DFT-r2SCAN predicts that InScSeS [R3m, rhombohedral] has a calculated smallest direct band-gap energy E$_{g}$,dir of 1.61 eV.
DFT-r2SCAN predicts that MgS [F-43m] has a calculated smallest direct band-gap energy E$_{g}$,dir of 4.14 eV.